Q: What does r2SCAN give for Ba2CaSrNb2O9 in P-3m1?
A: The volume of the conventional unit cell is 229.4 Å³ and the number of formula units Z is 1.

Task: estimate the r2SCAN result for Fe2Co3Ge in P-3m1.
Answer: volume of the conventional unit cell (6 atoms) 69.60 Å³ and volume per atom 11.60 Å³

Q: What does r²SCAN+rVV10 give for Cs2KScBr6 in Fm-3m?
A: The volume of the conventional unit cell is 1470 Å³ and the number of formula units Z is 4.

Q: What does r2SCAN give for Zn7In2Te9 in P3m1?
A: The volume of the conventional unit cell (Z = 2) is 1055 Å³.

Task: estimate the PBE result for Ru4PbSi3 in R3.
Answer: volume of the conventional unit cell (hexagonal axes) 358.2 Å³ and number of formula units Z 3

Task: estimate the r2SCAN result for YAgSe2 in C2.
Answer: volume of the conventional unit cell (8 atoms) 200.2 Å³

Task: estimate the PBE result for SiGe in I-4m2.
Answer: volume of the conventional unit cell 68.88 Å³ and number of formula units Z 2

Q: What does PET-MAD-S 1.6 (machine-learned potential) give for Cs2MgSnSe4 in I-42m?
A: The volume of the conventional unit cell is 535.0 Å³ and the number of atoms in the cell is 16.

Task: estimate the GFN1-xTB (tight binding) result for SnSi3 in Cm.
Answer: volume of the conventional unit cell 385.3 Å³ and number of atoms in the cell 16

Task: estimate the SCAN result for SrSiN2 in Cmce.
Answer: volume of the conventional unit cell (Z = 8) 435.5 Å³

Task: estimate the EAM (force field) result for AlCu in P-6m2.
Answer: volume of the conventional unit cell 25.70 Å³ and number of formula units Z 1

Task: estimate the r2SCAN result for Mg2SeTe in P3m1.
Answer: volume of the conventional unit cell 119.2 Å³ and number of atoms in the cell 4

Task: estimate the LDA result for elemental silicon.
Answer: volume of the conventional unit cell 156.5 Å³ and number of atoms in the cell 8

Q: What does r2SCAN give for ZnGa2SiAs4 in I-42m?
A: The volume of the conventional unit cell (16 atoms) is 353.6 Å³.

Task: estimate the PBE result for K2PtP2 in Cmcm.
Answer: volume of the conventional unit cell (20 atoms) 573.2 Å³

Task: estimate the r²SCAN+rVV10 result for PbGeF8 in C2/m.
Answer: volume of the conventional unit cell (Z = 2) 251.3 Å³

Q: What does LDA give for Cu2GaBS4 in I-42m?
A: The volume of the conventional unit cell is 249.6 Å³ and the number of atoms in the cell is 16.

Q: What does rVV10 give for AuF2 in Cmce?
A: The volume of the conventional unit cell (12 atoms) is 189.0 Å³.

Task: estimate the r2SCAN result for Ba3Al2Sb4 in Pnnm.
Answer: volume of the conventional unit cell 665.5 Å³ and number of formula units Z 2

Task: estimate the r²SCAN+rVV10 result for Mg2Zn3S4Se in Imm2.
Answer: volume of the conventional unit cell 423.9 Å³ and number of formula units Z 2

Task: estimate the SevenNet-l3i5 (machine-learned potential) result for GaAlO3 in R-3.
Answer: volume of the conventional unit cell (hexagonal axes) 281.7 Å³ and number of formula units Z 6

Task: estimate the PET-MAD-S 1.6 (machine-learned potential) result for ZnCd3Te3S in Cm.
Answer: volume of the conventional unit cell 491.9 Å³, number of formula units Z 2 and volume per atom 30.75 Å³

Task: estimate the r²SCAN+U result for manganese(II) tellurite in Cc.
Answer: volume of the conventional unit cell (Z = 4) 312.8 Å³

Task: estimate the PBE result for GdPd3 in Pm-3m.
Answer: volume of the conventional unit cell 71.44 Å³ and number of atoms in the cell 4

Q: What does MACE-MPA-0 (machine-learned potential) give for NbVZr2Ti4As4 in Amm2?
A: The volume of the conventional unit cell (Z = 2) is 399.4 Å³.

Q: What does r²SCAN+D3(BJ) give for LiZnCl3 in Cmc21?
A: The volume of the conventional unit cell is 423.0 Å³ and the number of atoms in the cell is 20.

Task: estimate the r2SCAN result for Y2Co3Ga9 in Cmcm.
Answer: volume of the conventional unit cell (Z = 4) 862.4 Å³

Q: What does SOGGA give for Mn3Co4Si in P4/mmm?
A: The volume of the conventional unit cell (Z = 1) is 86.96 Å³.

Q: What does r2SCAN give for MnFe5Ge3 in P-31m?
A: The volume of the conventional unit cell is 226.3 Å³ and the number of atoms in the cell is 18.

Q: What does MACE-MPA-0+D3(BJ) (machine-learned potential) give for Yb2SO in P4/mmm?
A: The volume of the conventional unit cell (Z = 1) is 69.68 Å³.

Task: estimate the r²SCAN+rVV10 result for Zn2InBi2 in I4/mmm.
Answer: volume of the conventional unit cell 258.5 Å³ and number of atoms in the cell 10

Q: What does LDA give for ScTi6Ta in P-6m2?
A: The volume of the conventional unit cell is 135.0 Å³ and the number of atoms in the cell is 8.